First-principles data

[HSE06 hybrid DFT] ordered In0.75Al0.25Sb0.25As0.75 (Pmm2), at the lattice parameters of In3AlSbP3: lowest optical phonon frequency at Γ (imaginary shown as negative) = 46.74 cm-1